Computed values

At the PBEsol level, cubic rubidium tribromoplumbate shows a unit cell volume (5 atoms) of 202.5 Å³ and a volume per atom of 40.50 Å³. At the r²SCAN level, Ca3WN3 (Cmcm) shows a conventional cell volume of 462.3 Å³ and a number of formula units Z of 4. According to AM05, KAuS (Cmcm) has a cell volume (12 atoms) of 343.7 Å³ and a volume per atom of 28.64 Å³. At the optPBE-vdW level, NbMn$_2$CuO$_6$ (R3) shows a volume of the unit cell (hexagonal axes) of 330.4 Å³ and a number of formula units Z of 3. At the PBE+U level, Nb$_2$CdEu$_3$O$_9$ (P$\bar{3}$m1) shows a unit cell volume of 219.9 Å³ and a number of atoms in the cell of 15. At the r²SCAN level, PdCo$_4$Pt (P2/m) shows a unit cell volume (6 atoms) of 74.72 Å³. According to r2SCAN+rVV10, BiRh$_3$Sc$_2$ (P4/mmm) has a volume of the unit cell (Z = 1) of 104.5 Å³ and a volume per atom of 17.41 Å³. At the HSE06 level, SnLaAl (P6$_3$/mmc) shows a cell volume V of 158.8 Å³, a number of formula units Z of 2 and a volume per atom of 26.47 Å³.